Calculations on amorphous Ta0.62Nb0.24La0.14O2.36 with r2SCAN+rVV10 (remark: a learned potential made the glass) yield a specific mass of 6.68 g/cm3.
Calculations on HfPt3In5 (P3m1) with r2SCAN yield a volumetric mass density of 11.34 g/cm3, a cohesive energy of 4.62 eV per atom and a total density of states (TDOS) at EF of 0.408 per eV per atom.
Calculations on InPd (P63/mmc) with r2SCAN yield a volumetric mass density of 9.075 g/cm3, a mean nearest-neighbor separation of 2.742 angstrom, a lattice parameter a of 4.079 angstrom, a c-axis lattice parameter of 5.618 angstrom and a ⟨dNN⟩ (Pd site, 8-fold coordination) of 2.759 angstrom.
With r2SCAN+rVV10, we obtain for amorphous Zn0.6In0.3W0.1O1.35 (remark: a learned potential made the glass) a specific mass of 6.35 g/cm3.
Calculations on Sc4C3 (I-43d) with r2SCAN+rVV10 yield a volumetric mass density of 3.87 g/cm3, an energy relative to competing phases of -57 meV/atom and a cohesive energy of 6.38 eV per atom.
Calculations on ZnGaPS (R3m) with r2SCAN yield a volumetric mass density of 4.11 g/cm3, an energy relative to competing phases of 25 meV/atom and a cohesive energy of 3.38 eV per atom.
Calculations on Ba6AuP (P-31c) with r2SCAN yield a volumetric mass density of 4.10 g/cm3.
Calculations on V2O5 (Cmcm) with r2SCAN+rVV10 (remark: elastically unstable) yield a volumetric mass density of 3.09 g/cm3. In the lab, V2O5 (orthorhombic, Pmmn) shows a density of 3.36 g/cm³.